Computed values

Task: estimate the perturbation theory (r2SCAN+U) result for Ag<sub>3</sub>Cu<sub>5</sub>O<sub>4</sub> (silver copper oxide) (C2/m, No. 12) (temperature: 600, bands: hse06, carriers: electrons, doping: 19).
Answer: optical dielectric constant (AMSET input) 6.9